Computed values

At the DFT (r2SCAN) level, Nb4AuZnC2 (P-6m2) shows a lightness in the CIE L*a*b* color space of 76, an a* of 0.00, a colour coordinate b* of 0.00 and a C* (CIELAB color) of 0.00.

At the DFT (r2SCAN) level, monoclinic AgAu2Pd3Sn8 (Pm, #6) shows an average volume per atom of 22.5 A^3/atom.

According to DFT (r2SCAN), tetragonal InRh3 (I4/mmm, #139) has an imaginary dielectric function ε_2 (interband only) at 0.5 eV of 100, an imaginary dielectric function ε_2 (interband only) at 0.75 eV of 77, an imaginary dielectric function ε_2 (interband only) at 1 eV of 65, an imaginary dielectric function ε_2 (interband only) at 1.25 eV of 55, an imaginary dielectric function ε_2 (interband only) at 1.5 eV of 47 and an imaginary dielectric function ε_2 (interband only) at 2 eV of 34.

At the hybrid DFT (HSE06) level, a defect pair of Ge incorporated on the Al sublattice and Y incorporated on the Al sublattice in AlN (remark: shallow levels aren't counted) shows an upper limit of the stable charge-state range of 1 e.